compound & symmetry & method & result \\
\hline
LuScTa2O8 & P2 & GGA-PBEsol & unit cell volume 143.9 Å³; number of formula units Z 1; volume per atom 11.99 Å³ \\
MoReS4 & Pmma & PBE+D3(BJ) & volume of the unit cell 203.7 Å³; number of formula units Z 2 \\
Fe3O3(OH)3·H2O & P212121 & r²SCAN+U+rVV10 & unit cell volume 484.8 Å³; number of atoms in the cell 60 \\
YTlS2 & C2/m & PET-OMAD-S (machine-learned potential) & cell volume (8 atoms) 200.3 Å³ \\
In4Se3 & R-3m & rev-vdW-DF2 & cell volume (hexagonal axes, Z = 3) 558.6 Å³; volume per atom 26.60 Å³ \\
BaSrZnWO6 & I-4 & HSE & unit cell volume (Z = 2) 259.6 Å³; volume per atom 12.98 Å³ \\
ZnGaON & Pmc21 & r²SCAN & unit cell volume (8 atoms) 93.52 Å³ \\
Fe3CrO6 & Cm & r²SCAN+U & cell volume V 439.2 Å³; number of formula units Z 4 \\